DFT (PBEsol) predicts that TaRhIr2 (P4/mmm) has a conventional cell volume (Z = 1) of 57.99 Å³ and a volume per atom of 14.50 Å³.